Calculated properties

DFT-PBEsol gives Ga6S2Te3 [C2/m, No. 12] a unit-cell edge length a of 6.831 angstrom, a length of lattice vector b of 3.951 angstrom, a cell parameter along the c axis of 17.86 angstrom, a density of 6.014 g cm⁻³, a mean NN distance of 2.723 angstrom and an average bond length from Te to its 6 closest atoms of 2.872 angstrom.

SevenNet-l3i5 (machine-learned potential) gives NdNi4Si [Cmmm, No. 65] a volume per atom of 14.2 A^3/atom.

DFT-r2SCAN predicts that BaO8Si3Zn [P-1, No. 2] has an E_hull of 0.0 meV per atom, an E_coh of 6.01 eV per atom and a density of 3.64 g cm⁻³.

PBEsol with spin–orbit coupling gives CsCl-type LaTl [Pm-3m, No. 221] a root-mean-square Fermi velocity of 0.37 ×10⁶ m/s, an Allen–Dynes logarithmically averaged phonon energy of 4.7 meV, an Allen–Dynes root-mean-square phonon frequency ω2 of 7.2 meV, an electron-phonon coupling constant λ times mean square phonon energy of 24 meV², a λ-weighted median phonon energy of 4.7 meV and a maximum phonon energy of 16 meV.

DFT-r2SCAN gives Au2Y [I4/mmm, No. 139] an incompressibility of 108 GPa.

r²SCAN+U predicts that BiCoO6Se [P-31c, No. 163] (at 300 K) has a single-grain lattice thermal conductivity κl (a axis, 100 nm grain) of 6.7 W m⁻¹ K⁻¹, a lattice contribution to the thermal conductivity along b within one grain of size 100 nm of 6.7 W m⁻¹ K⁻¹ and a lattice thermal conductivity along the c axis within a single 100 nm grain of 4.2 W m⁻¹ K⁻¹.

r²SCAN with spin–orbit coupling predicts that BaPbO3 [Imma] (remark: The undoped crystal's own electrons and holes change the coefficient by 10 μV/K or more up to 10¹⁸ per cm³ at 300 K, up to 10²⁰ at 600 K and up to 10²⁰ at 900 K, and the second set's often at heavier doping and lower temperature too. Those values, of which some even have their sign reversed, hang on the gap, and on giving electrons and holes the same relaxation time. r2SCAN usually makes a gap too narrow. HSE06 gives these bands a gap of 0.49 eV) has an intrinsic σ/τ along c at room temperature of 0.016 ×10¹⁸ per Ω m s, an intrinsic σ/τ along c at 600 K of 0.58 ×10¹⁸ per Ω m s and an intrinsic σ/τ along c at 900 K of 2.5 ×10¹⁸ per Ω m s.

DFT-PBEsol predicts that a neutral F interstitial in Fr2KAgF6 [Fm-3m] (30-atom cell) has an electronic density of states near the Fermi level (within about 0.4 eV) of 0.684 states/eV per atom.

DFT-r2SCAN predicts that CuNi2Pd [P4/mmm, No. 123] has a CIELAB lightness L* of 84, a redness (a*) of 0.00, a CIE 1976 b* coordinate of 5 and a CIELAB chroma C* of 5.

DFT-r2SCAN gives F6NaOsRb [P312, No. 149] an absolute value of the spin moment μS at the Os site (SOC included) of 0.94 Bohr magnetons and a total spin mag. moment incl. SO coupling of 1.88 μB per formula unit.

DFT-r2SCAN gives CuPdRhSn [F-43m, No. 216] an interband contribution to ε2 at 3 eV of 8.3 and an interband contribution to ε2 at 5 eV of 7.8.

DFT-r2SCAN gives elpasolite-type F6GaH8N2Na a main component Vzz of the EFG tensor at Na of 0.00 ×10²¹ V/m², a main component Vzz of the EFG tensor at Ga of 0.00 ×10²¹ V/m², a main component Vzz of the EFG tensor at N of 0.00 ×10²¹ V/m², a main component Vzz of the EFG tensor at H of 3.25 ×10²¹ V/m², a hydrogen electric field gradient (EFG) asymmetry parameter of 0.00 and a H quadrupolar coupling magnitude of 0.224 MHz.